First-principles data

According to DFT (r2SCAN), B2 AuCd (space group Pm-3m) has a magnetic moment per atom of 0.00 μB/atom.
At the DFT (PBEsol) level, Cu2InGaTe4 (space group I-4) shows a density ρ of 6.052 g/cm³, an average nearest-neighbor distance of 2.592 Å, an a-axis lattice constant of 6.083 Å, a unit cell dimension c of 12.19 Å, an average bond length from In to its 4 closest atoms of 2.802 Å and an average bond length from Ga to its 4 closest atoms of 2.655 Å.
At the AM05 level, B2 RhAl (space group Pm$\bar{3}$m) (at 4.5 GPa) shows a theoretical bandgap energy of 0.00 eV.
At the PET-OMAD-S (machine-learned potential) level, CaMg$_2$Sb$_2$ (space group P$\bar{3}$m1) shows a formation enthalpy of -0.73 eV/atom.
According to r2SCAN+rVV10, TlNbI$_6$ (space group R$\bar{3}$) has a theoretical minimum direct energy gap of 0.73 eV.
According to mBJ, LiLuTe$_2$ (space group R$\bar{3}$m) has a theoretical minimum direct gap minus fundamental gap with the modified Becke–Johnson potential of 1.31 eV.
According to DFT (PBEsol), rutile-type RuO$_2$ (remark: doubtful; without LO-TO splitting) has a highest optical phonon frequency at Γ of 716 cm-1. In the lab, it shows a highest zone-centre phonon of 716 cm⁻¹ (rutile, single crystal, B2g, highest of Raman-active modes only, Raman scattering).
According to r2SCAN+rVV10, KPb$_2$Br$_5$ (space group I4/mcm) has a highest Γ-point phonon frequency without LO–TO splitting of 148 cm-1, a strongest Raman mode frequency of 137 cm-1, a dS/dΩ of the strongest Raman line with ω > 50 cm⁻¹ of 902.8 10⁻⁹ per cm and steradian, a total Raman scattering efficiency above 50 cm⁻¹ (excluding LO modes) of 1952.5 10⁻⁹ per cm and steradian and an integrated intensity of the strongest Raman peak relative to the total above 50 cm⁻¹ (LO modes excluded) of 46 %.